DFT results

Crystal  Space group  Functional  Remark  Result
CuZr  R-3m  DFT-PBE  -  volume of the conventional unit cell (hexagonal axes, Z = 3) 110.9 Å³
Ta₅ReB₄  No. 83  DFT-PBE  -  volume of the conventional unit cell 123.7 Å³; number of formula units Z 1; volume per atom 12.37 Å³
Cd₂STe  No. 160  DFT-PBEsol  -  volume of the conventional unit cell (hexagonal axes, 24 atoms) 700.5 Å³
Mo₂Ge  No. 162  MS-PBEl  doubtful: it relaxed to a cell whose proportions differ from the given one's by over 8%  volume of the conventional unit cell (9 atoms) 164.8 Å³
ZrW2Si2  P4/mbm  DFT-HSE06  -  volume of the conventional unit cell (10 atoms) 155.2 Å³
GeRuO₃  No. 164  DFT-r2SCAN  -  volume of the conventional unit cell 116.5 Å³; number of formula units Z 2
WHfS₄  No. 164  r2SCAN+D3(BJ)  -  volume of the conventional unit cell (12 atoms) 238.7 Å³
Cu₂InAlTe₄  No. 82  DFT-r2SCAN  -  volume of the conventional unit cell (16 atoms) 461.3 Å³
NaCaCdAs  No. 216  PBEsol+D3(BJ)  -  volume of the conventional unit cell (16 atoms) 353.9 Å³
TmNi₂B₂C  No. 139  vdW-DF3-opt2  -  volume of the conventional unit cell (Z = 2) 126.1 Å³; volume per atom 10.51 Å³
IrSbTe4  P21  r2SCAN+rVV10  -  volume of the conventional unit cell (12 atoms) 359.9 Å³; volume per atom 29.99 Å³
TiZrGe₂As₂  No. 99  OFR2  -  volume of the conventional unit cell 104.9 Å³; number of formula units Z 1
YFe₂GeSi  No. 107  PET-OMat-S (machine-learned potential)  -  volume of the conventional unit cell 154.7 Å³; number of atoms in the cell 10
Zn₂SnSiAs₄  No. 121  PET-OMAD-S (machine-learned potential)  -  volume of the conventional unit cell 369.8 Å³; number of formula units Z 2; volume per atom 23.11 Å³
Rb₂ZnGeSe₄  No. 121  DFT-PBEsol  -  volume of the conventional unit cell 437.6 Å³; number of formula units Z 2
Cd₃Pt₂Au  No. 123  PET-OMat-S (machine-learned potential)  -  volume of the conventional unit cell (Z = 1) 109.1 Å³
Ag  No. 229  GFN1-xTB (tight binding)  -  volume of the conventional unit cell (2 atoms) 38.14 Å³; volume per atom 19.07 Å³
BaSrZrTaO6  F-43m  DFT-PBEsol  -  volume of the conventional unit cell 551.5 Å³; number of formula units Z 4
VPd₆Cu  No. 123  DFT-r2SCAN  -  volume of the conventional unit cell 114.4 Å³; number of formula units Z 1; volume per atom 14.30 Å³
LaMnBiO6  P312  DFT-r2SCAN  not the ground state  volume of the conventional unit cell (9 atoms) 124.8 Å³
anti-bixbyite Mg₃P₂  -  r2SCAN+rVV10  -  volume of the conventional unit cell 1722 Å³; number of formula units Z 16
ThSi2  P6/mmm  DFT-PBE  -  volume of the conventional unit cell (Z = 1) 61.44 Å³
Mg₂CdZnO₄  No. 156  PET-MAD-S 1.6 (machine-learned potential)  -  volume of the conventional unit cell (8 atoms) 102.8 Å³; volume per atom 12.85 Å³
TiW₂NbCo₈  No. 160  MACE-MPA-0 (machine-learned potential)  -  volume of the conventional unit cell (hexagonal axes, Z = 3) 444.7 Å³